Calculated properties

r²SCAN+D3(BJ) gives CTe14 in No. 166 a unit cell volume (hexagonal axes, Z = 3) of 1806 Å³ and a volume per atom of 40.14 Å³.
r²SCAN predicts that Li5TlO4 in No. 137 has a unit cell volume of 820.0 Å³ and a number of atoms in the cell of 80.
EAM (force field) predicts that Fe2Co2Al in No. 166 has a volume of the conventional unit cell (hexagonal axes) of 181.1 Å³ and a number of formula units Z of 3.
HSE06 gives In5Sn in No. 12 a unit cell volume of 321.7 Å³ and a number of atoms in the cell of 12.
HSE06 gives Al4PAs2Sb in No. 82 a cell volume V of 378.8 Å³ and a number of formula units Z of 2.
optB86b-vdW gives GeSb4Se7 in No. 164 a cell volume (12 atoms) of 316.1 Å³.
PET-OMAD-S (machine-learned potential) gives CuYGe in P63mc a volume of the unit cell (6 atoms) of 109.7 Å³.
r²SCAN+rVV10 gives Pu2SbTe in P4/mmm a cell volume V (Z = 1) of 125.4 Å³.
r²SCAN predicts that Mg4IrRhSn2 in P-6m2 has a conventional cell volume (8 atoms) of 153.5 Å³.
r²SCAN gives Zr3TiRe8 in No. 156 a unit cell volume of 204.8 Å³, a number of formula units Z of 1 and a volume per atom of 17.07 Å³.
r²SCAN+rVV10 predicts that Ba4SbAsO in No. 107 has a cell volume V of 483.8 Å³ and a number of atoms in the cell of 14.
PBEsol gives LaCd2Al2 in No. 139 a unit cell volume (Z = 2) of 224.9 Å³.